{"formula": "Ba3W2O9", "sg": "R-3c", "xc": "r2SCAN meta-GGA", "net moment per formula unit [μB]": 0.00}